V$_{4}$Fe (C2/m, no. 12) was studied in r2SCAN, where its average atomic basin volume of vanadium from Bader analysis equals 12.1 Å3 and its average atomic basin volume of iron from Bader analysis equals 15.0 Å3.

RbCoCrTe$_{3}$ (P2$_{1}$/m, no. 11) was studied in r2SCAN+rVV10, where its average atomic basin volume of rubidium from Bader analysis equals 28.8 Å3, its average atomic basin volume of cobalt from Bader analysis equals 14.2 Å3, its average atomic basin volume of chromium from Bader analysis equals 12.1 Å3 and its average atomic basin volume of tellurium from Bader analysis equals 39.6 Å3.

Within r2SCAN, BiGeSbO6 (P312) is found to have an average atomic basin volume of bismuth from Bader analysis of 17.9 Å3, an average atomic basin volume of germanium from Bader analysis of 6.1 Å3, an average atomic basin volume of antimony from Bader analysis of 9.0 Å3 and an average atomic basin volume of oxygen from Bader analysis of 13.6 Å3.

Within r2SCAN+rVV10, Cs3Pr3NpS8 (R-3m) is found to have an average atomic basin volume of cesium from Bader analysis of 37.5 Å3, an average atomic basin volume of praseodymium from Bader analysis of 20.2 Å3, an average atomic basin volume of neptunium from Bader analysis of 19.3 Å3 and an average atomic basin volume of sulfur from Bader analysis of 34.5 Å3.

Within r2SCAN, CaLu2O4 (Pnma) is found to have an average atomic basin volume of calcium from Bader analysis of 11.9 Å3, an average atomic basin volume of lutetium from Bader analysis of 11.7 Å3 and an average atomic basin volume of oxygen from Bader analysis of 14.2 Å3.

Within r2SCAN, Ta$_{2}$Te (C2/m, no. 12) is found to have an average atomic basin volume of tantalum from Bader analysis of 17.4 Å3 and an average atomic basin volume of tellurium from Bader analysis of 26.9 Å3.

Sr2Pt3InSn4 (P-4m2) was studied in r2SCAN, where its average atomic basin volume of strontium from Bader analysis equals 19.6 Å3, its average atomic basin volume of platinum from Bader analysis equals 28.5 Å3, its average atomic basin volume of indium from Bader analysis equals 23.0 Å3 and its average atomic basin volume of tin from Bader analysis equals 23.3 Å3.

Within r2SCAN, Ra$_{2}$EuBiO$_{6}$ (R-3, no. 148) is found to have an average atomic basin volume of radium from Bader analysis of 26.8 Å3, an average atomic basin volume of europium from Bader analysis of 14.4 Å3, an average atomic basin volume of bismuth from Bader analysis of 12.2 Å3 and an average atomic basin volume of oxygen from Bader analysis of 14.6 Å3.

Within r2SCAN+rVV10, K$_{2}$AgBi (Cmcm, no. 63) is found to have an average atomic basin volume of potassium from Bader analysis of 24.6 Å3, an average atomic basin volume of silver from Bader analysis of 35.5 Å3 and an average atomic basin volume of bismuth from Bader analysis of 54.2 Å3.

Within r2SCAN, Ba$_{3}$Cu$_{2}$Ge$_{4}$ (C2/m, no. 12) is found to have an average atomic basin volume of barium from Bader analysis of 28.3 Å3, an average atomic basin volume of copper from Bader analysis of 20.7 Å3 and an average atomic basin volume of germanium from Bader analysis of 28.2 Å3.

Within r2SCAN+rVV10, iodosyl sulfate (C2/c, no. 15) is found to have an average atomic basin volume of sulfur from Bader analysis of 3.5 Å3, an average atomic basin volume of iodine from Bader analysis of 23.9 Å3 and an average atomic basin volume of oxygen from Bader analysis of 15.3 Å3.

CuMnO$_{3}$F (C2/m, no. 12) was studied in r2SCAN+U, where its average atomic basin volume of copper from Bader analysis equals 7.7 Å3, its average atomic basin volume of manganese from Bader analysis equals 6.8 Å3, its average atomic basin volume of oxygen from Bader analysis equals 10.8 Å3 and its average atomic basin volume of fluorine from Bader analysis equals 10.3 Å3.

Within r2SCAN+U, quadruple perovskite GdCu$_{3}$Mn$_{4}$O$_{12}$ is found to have an average atomic basin volume of gadolinium from Bader analysis of 12.8 Å3, an average atomic basin volume of copper from Bader analysis of 9.4 Å3, an average atomic basin volume of manganese from Bader analysis of 6.7 Å3 and an average atomic basin volume of oxygen from Bader analysis of 10.4 Å3.

YPd$_{4}$Sn (C2/m, no. 12) was studied in r2SCAN, where its average atomic basin volume of yttrium from Bader analysis equals 13.7 Å3, its average atomic basin volume of palladium from Bader analysis equals 18.7 Å3 and its average atomic basin volume of tin from Bader analysis equals 17.6 Å3.

Within r2SCAN, Hf$_{4}$GaC$_{2}$Se (P-6m2, no. 187) is found to have an average atomic basin volume of hafnium from Bader analysis of 13.2 Å3, an average atomic basin volume of gallium from Bader analysis of 24.5 Å3, an average atomic basin volume of carbon from Bader analysis of 14.4 Å3 and an average atomic basin volume of selenium from Bader analysis of 22.4 Å3.

Within r2SCAN, Cu$_{2}$ZnAl (P4/mmm, no. 123) is found to have an average atomic basin volume of copper from Bader analysis of 15.2 Å3, an average atomic basin volume of zinc from Bader analysis of 12.4 Å3 and an average atomic basin volume of aluminum from Bader analysis of 7.6 Å3.

BaAg6P2 (P4/mmm) was studied in r2SCAN, where its average atomic basin volume of barium from Bader analysis equals 26.4 Å3, its average atomic basin volume of silver from Bader analysis equals 18.2 Å3 and its average atomic basin volume of phosphorus from Bader analysis equals 23.2 Å3.

Mg$_{2}$Ni$_{6}$C (Fm-3m, no. 225) was studied in r2SCAN, where its average atomic basin volume of magnesium from Bader analysis equals 5.0 Å3, its average atomic basin volume of nickel from Bader analysis equals 13.5 Å3 and its average atomic basin volume of carbon from Bader analysis equals 8.0 Å3.

Within r2SCAN+rVV10, whewellite (CaC$_{2}$O$_{4}$·H$_{2}$O) is found to have an average atomic basin volume of calcium from Bader analysis of 11.4 Å3, an average atomic basin volume of hydrogen from Bader analysis of 1.8 Å3, an average atomic basin volume of carbon from Bader analysis of 5.2 Å3 and an average atomic basin volume of oxygen from Bader analysis of 16.1 Å3.

Ba$_{4}$RhSb (C2/c, no. 15) was studied in r2SCAN, where its average atomic basin volume of barium from Bader analysis equals 38.5 Å3, its average atomic basin volume of rhodium from Bader analysis equals 37.8 Å3 and its average atomic basin volume of antimony from Bader analysis equals 59.5 Å3.

Within r2SCAN, VCoGa5 (P4/mmm) is found to have an average atomic basin volume of vanadium from Bader analysis of 11.6 Å3, an average atomic basin volume of cobalt from Bader analysis of 13.2 Å3 and an average atomic basin volume of gallium from Bader analysis of 15.6 Å3.

Ti$_{5}$NbBi$_{2}$ (I4/mmm, no. 139) was studied in r2SCAN, where its average atomic basin volume of titanium from Bader analysis equals 14.3 Å3, its average atomic basin volume of niobium from Bader analysis equals 23.4 Å3 and its average atomic basin volume of bismuth from Bader analysis equals 28.1 Å3.

RbNaMoO$_{4}$ (P2$_{1}$/m, no. 11) was studied in r2SCAN, where its average atomic basin volume of rubidium from Bader analysis equals 27.4 Å3, its average atomic basin volume of sodium from Bader analysis equals 9.2 Å3, its average atomic basin volume of molybdenum from Bader analysis equals 11.1 Å3 and its average atomic basin volume of oxygen from Bader analysis equals 19.8 Å3.

Ca$_{2}$ZnZrS$_{5}$ (Cmc2$_{1}$, no. 36) was studied in r2SCAN, where its average atomic basin volume of calcium from Bader analysis equals 13.8 Å3, its average atomic basin volume of zinc from Bader analysis equals 12.4 Å3, its average atomic basin volume of zirconium from Bader analysis equals 12.4 Å3 and its average atomic basin volume of sulfur from Bader analysis equals 28.2 Å3.

Y2Fe3Si5 (P4/mnc) was studied in r2SCAN, where its average atomic basin volume of yttrium from Bader analysis equals 14.1 Å3, its average atomic basin volume of iron from Bader analysis equals 12.9 Å3 and its average atomic basin volume of silicon from Bader analysis equals 15.8 Å3.

Within r2SCAN+rVV10, HgSb$_{2}$ (Cmcm, no. 63) is found to have an average atomic basin volume of mercury from Bader analysis of 27.8 Å3 and an average atomic basin volume of antimony from Bader analysis of 28.9 Å3.

Within r2SCAN, Zr4RhZn (I422) is found to have an average atomic basin volume of zirconium from Bader analysis of 19.0 Å3, an average atomic basin volume of rhodium from Bader analysis of 23.4 Å3 and an average atomic basin volume of zinc from Bader analysis of 18.9 Å3.

Within r2SCAN, Ca$_{2}$MnIr$_{4}$Ge$_{3}$ (P-4m2, no. 115) is found to have an average atomic basin volume of calcium from Bader analysis of 13.0 Å3, an average atomic basin volume of manganese from Bader analysis of 12.2 Å3, an average atomic basin volume of iridium from Bader analysis of 23.7 Å3 and an average atomic basin volume of germanium from Bader analysis of 15.3 Å3.

Within r2SCAN+rVV10, Ca$_{3}$Y$_{2}$ScTe$_{6}$ (C2/m, no. 12) is found to have an average atomic basin volume of calcium from Bader analysis of 14.5 Å3, an average atomic basin volume of yttrium from Bader analysis of 17.1 Å3, an average atomic basin volume of scandium from Bader analysis of 13.3 Å3 and an average atomic basin volume of tellurium from Bader analysis of 43.7 Å3.

RaMn$_{2}$As$_{2}$ (I4/mmm, no. 139) was studied in r2SCAN+rVV10, where its average atomic basin volume of radium from Bader analysis equals 30.6 Å3, its average atomic basin volume of manganese from Bader analysis equals 14.2 Å3 and its average atomic basin volume of arsenic from Bader analysis equals 30.2 Å3.

Within r2SCAN+U, Rb$_{2}$CdPu$_{3}$O$_{12}$ (P-1, no. 2) is found to have an average atomic basin volume of rubidium from Bader analysis of 31.8 Å3, an average atomic basin volume of cadmium from Bader analysis of 14.2 Å3, an average atomic basin volume of plutonium from Bader analysis of 13.5 Å3 and an average atomic basin volume of oxygen from Bader analysis of 16.8 Å3.

La$_{7}$Ge$_{3}$ (P6$_{3}$mc, no. 186) was studied in r2SCAN, where its average atomic basin volume of lanthanum from Bader analysis equals 30.5 Å3 and its average atomic basin volume of germanium from Bader analysis equals 35.7 Å3.